Task: estimate the r2SCAN with spin–orbit coupling result for ReLiF6 in R-3 (remark: may be wrong, to judge by measurements).
Answer: net spin magnetization 0.23 T

Task: estimate the PBEsol+D3(BJ)-ATM result for InScS2 in P6_3/mmc ((0001) plane strained biaxially by -4.5%).
Answer: ΔE vs. the undeformed cell 34.01 meV/atom and average in-plane normal stress (+ tensile, − compressive) -6.376 GPa

Q: What does r²SCAN give for Ga8Co4Ca in I4/mmm?
A: The mean Bader effective charge Q_B of Ca is 1.34 e, the mean Bader effective charge Q_B of Co is -0.31 e and the mean Bader effective charge Q_B of Ga is -0.01 e.

Q: What does r2SCAN with HSE06 band edges give for the point defect F_{O} in Li3NaSiO4 in I4_1/a (frac. coords [0.05, 0.42, 0.7], Wyckoff symbol 16f)?
A: The FWHM at 300 K of the luminescence from hole capture by a centre of charge -1 is 0.89 eV.

Q: What does r2SCAN+rVV10 give for the rutile RuO2(101)/orthorhombic Sr2Sn(101) interface (remark: this method failed a lab check: work of separation)?
A: The interface separation energy is 2.62 J m-2.

Task: estimate the LDA result for In2Se in P-3m1 ((11-20) plane strained biaxially by -1%) (remark: without LO-TO splitting).
Answer: highest Γ-point phonon frequency 140 cm⁻¹

Q: What does r²SCAN give for VIrSi in Pnma?
A: The logarithmic volume derivative of the magnetic moment is 1.35 and the bulk modulus of elasticity is 206 GPa.

Task: estimate the r²SCAN result for the Zr3Ba2O8 (110) surface in C2/m (slab thickness = 5.7 Å).
Answer: surface EA 1.27 eV

Q: What does r²SCAN give for CoFe2 in P-3m1?
A: The worst-axis ρ_0λ is 11.2 ×10⁻¹⁶ Ω m² and the transport spin polarization is 79 %.

Q: What does vdW-DF-C09 give for Cu2Rh in P-3m1?
A: The lowest optical phonon frequency at Γ (imaginary shown as negative) is 96.48 cm⁻¹.

Task: estimate the r²SCAN result for SrSnO3 in R-3c.
Answer: formation energy per atom -2.48 eV/atom

Q: What does r2SCAN+U+rVV10 give for N2H8VF5 in Pnma?
A: The distance to the convex hull is 0.0 meV/atom and the density is 2.36 g/cc.

Q: What does r²SCAN give for the MnMo3C2 (011) surface in Pc?
A: The surface energy is 2.62 J m-2.

Q: What does HSEsol give for Hg7CaSr8S16 in P-1?
A: The calculated band-gap energy (incl. SOC) is 2.80 eV, the density is 5.34 g/cc and the E_compound − E_competing phases is 74 meV/atom.

Q: What does OFR2 give for Au2Cu in P4/nmm?
A: The DOS near E_F (about ±0.2 eV) is 0.292 states/eV per atom.

Q: What does r²SCAN give for MgIn2Al in I-4m2?
A: The unscreened free-carrier plasma energy ħω_p is 9.34 eV, the minimum unscreened ħω_p over polarizations is 9.20 eV, the lowest plasmon energy is 12.03 eV, the −Re(ε)/Im(ε) at a wavelength of 633 nm is 2.4, the α_s (opaque sample) is 11 % and the daylight transmittance of a 10 nm film is 12 %.

Task: estimate the r2SCAN+rVV10 result for amorphous Al32Zn25P23B20 oxide (remark: a learned potential made the glass).
Answer: specific heat capacity in the harmonic approximation at 100 K 0.266 J/(g K), specific heat capacity in the harmonic approximation at 150 K 0.399 J/(g K), specific heat capacity in the harmonic approximation at 200 K 0.510 J/(g K), specific heat capacity in the harmonic approximation at 250 K 0.602 J/(g K), specific heat capacity in the harmonic approximation at 300 K 0.677 J/(g K) and specific heat capacity in the harmonic approximation at 400 K 0.790 J/(g K)

Task: estimate the r²SCAN result for In3Au4Y2 in P-3m1.
Answer: ratio of absorption cross-section to particle volume for a small sphere suspended in water at wavelengths of 400 to 700 nm 19 μm²/μm³ and ratio of absorption cross-section to particle volume for a small sphere suspended in water at wavelengths of 700 to 1350 nm 2.7 μm²/μm³

Q: What does r2SCAN+SOC give for BiZn4Ba2P3 in C222 (remark: doubtful: it includes the strain energy of another functional's geometry)?
A: The formation energy per atom is -0.48 eV/atom.

Q: What does r²SCAN give for In2RhNi2Sc5 in P4/mbm?
A: The per-atom electron population of the occupied In(5s) states is 1.2, the In 5s-band center vs. E_F (occupied states) is -5.94 eV, the per-atom electron population of the occupied In(5p) states is 2.6 and the In 5p-band center vs. E_F (occupied states) is -2.62 eV.

Task: estimate the r²SCAN result for LiBeAs in P4/nmm.
Answer: formation energy per atom -0.58 eV/atom

Q: What does HSE06 give for melt-quenched amorphous Ge0.18Si0.17Te0.65 (remark: a learned potential made the glass)?
A: The calculated energy gap excluding band tails is 1.414 eV.

Q: What does r²SCAN give for SnCdCu2Se3S in Cm?
A: The Pugh ratio (K/G) is 2.76, the longitudinal sound velocity v_L is 4.12 km/s, the shear sound velocity is 2.03 km/s, the Debye-averaged speed of sound is 2.28 km/s, the θ_Debye is 237 K and the minimum lattice thermal conductivity κ_min is 0.55 W/m-K.

Q: What does r2SCAN+rVV10 give for the orthorhombic ScSi(010)/half-Heusler NbFeSb(110) interface (remark: this method failed a lab check: work of separation)?
A: The interface separation energy is 2.41 J m-2.

Q: What does r2SCAN+rVV10 give for ScCuSrTe3 in Cmcm?
A: The distance to the convex hull is 0.0 meV/atom, the cohesive energy per atom is 4.27 eV/atom, the density is 5.83 g/cc and the SOC-corrected formation energy is -1.299 eV/atom.

Task: estimate the r²SCAN result for SnGa2Ag5 in Immm.
Answer: V_zz at the Ga nucleus 5.08 ×10²¹ V/m², (V_xx − V_yy)/V_zz at the Ga site 0.97, absolute value of eQV_zz/h at the gallium nucleus 21.0 MHz, highest ν_NQR(Ga) 12.0 MHz, V_zz at the Sn nucleus 1.10 ×10²¹ V/m² and (V_xx − V_yy)/V_zz at the Sn site 0.60

Q: What does MACE-MPA-0+D3(BJ) (machine-learned potential) give for LuSbCl6 in C2?
A: The V/N is 29.6 A^3/atom.

Task: estimate the r2SCAN+rVV10 result for ZrErSbO5 in P2/c (remark: 4f levels left out).
Answer: calculated E_g^dir 3.14 eV

Q: What does r²SCAN give for Ir4MgLa2P3 in P-4m2?
A: The reflectance dip wavelength is 700 nm and the R_min at the reflectivity dip is 43 %.

Q: What does r²SCAN give for Ga4HgAs4Se in Cm?
A: The bulk elastic modulus is 66 GPa.

Task: estimate the r²SCAN result for Ga2Pt2La in P4/nmm (remark: elastically unstable).
Answer: elastic stiffness C11 156 GPa, elastic stiffness C12 88.1 GPa, elastic stiffness C13 127 GPa, elastic stiffness C33 157 GPa, elastic stiffness C44 36.9 GPa and elastic stiffness C66 -19.5 GPa

Task: estimate the r2SCAN+U result for VYO3 in P6_3cm.
Answer: V_zz at the V nucleus -8.47 ×10²¹ V/m², (V_xx − V_yy)/V_zz at the V site 0.06, absolute value of eQV_zz/h at the vanadium nucleus 10.6 MHz and highest ν_NQR(V) 2.28 MHz